First-principles data

crystal, symmetry, functional, remark, E_form [eV/atom]
BInSb6Y4, "Cm, no. 8", vdW-DF-cx, doubtful: it includes the strain energy of another functional's geometry, -0.25